Calculated properties

crystal, symmetry, theory, remark, result
Na4Fe3ZnF12, Im-3m, PBE+U, -, conventional cell volume 553.6 Å³; number of formula units Z 2
Sc2Sb2Se3S3, Pm, LDA, -, unit-cell volume 232.7 Å³; number of formula units Z 1
GeBiSbTe4, Cm, rev-vdW-DF2, -, unit cell volume 909.2 Å³; number of formula units Z 4
Gd2NiZn3, Pmm2, PBEsol, -, cell volume 113.2 Å³; number of formula units Z 1
CaBi2Se4, Cmcm, r²SCAN+rVV10, -, cell volume 787.4 Å³; number of atoms in the cell 28
SiSn, P3m1, r2SCAN, -, cell volume (6 atoms) 163.2 Å³
Pb3MgSe4, R-3m, r²SCAN+rVV10, -, volume of the unit cell (hexagonal axes) 643.0 Å³; number of atoms in the cell 24
copper indium ditelluride (CuInTe2), I-42d, r²SCAN+rVV10, -, cell volume V (16 atoms) 476.8 Å³
KBaScMoO6, F-43m, HSEsol, -, unit cell volume (40 atoms) 512.4 Å³
GePb2C2Sn, P3m1, MACE-MPA-0 (machine-learned potential), doubtful: it relaxed to a cell whose proportions differ from the given one's by over 8%, cell volume V (6 atoms) 129.1 Å³
CoNi, P-6m2, r2SCAN, -, cell volume V (2 atoms) 21.18 Å³
Ca4As2Se, P-6m2, PBEsol, -, unit-cell volume 211.1 Å³; number of atoms in the cell 7
SiC2P4, Pn-3m, PET-MAD-S 1.6 (machine-learned potential), -, volume of the unit cell 701.1 Å³; number of atoms in the cell 14
In2SnGeSe4, P2/m, MACE-MPA-0 (machine-learned potential), -, unit cell volume 205.8 Å³; number of formula units Z 1
Na2NbS3, P-1, r2SCAN, -, conventional cell volume (12 atoms) 237.5 Å³
Ag2CuSn, Pmm2, RPBE, -, volume of the unit cell 151.4 Å³; number of atoms in the cell 8; volume per atom 18.92 Å³
Cs3AuGe4, Pmmn, r2SCAN, -, cell volume V (Z = 2) 589.3 Å³
LaSbO3, P21/m, r²SCAN+rVV10, -, unit cell volume 155.9 Å³; number of formula units Z 2
FeRuO4, Cmmm, r2SCAN, -, unit cell volume 124.1 Å³; number of formula units Z 2
CaCu2SiP, I4mm, optB88-vdW, -, cell volume V 162.1 Å³; number of atoms in the cell 10
LiCuNbBr7, C2, r²SCAN+rVV10, -, unit cell volume (Z = 4) 1079 Å³; volume per atom 26.97 Å³
TbCuAl, P-62m, r2SCAN, -, cell volume V 171.1 Å³; number of formula units Z 3
Rb4SrCd3F12, Im-3m, r2SCAN, -, volume of the unit cell (Z = 2) 724.8 Å³; volume per atom 18.12 Å³
MgZn2Sn3O6, Fmm2, PBEsol, -, conventional cell volume (48 atoms) 777.3 Å³; volume per atom 16.19 Å³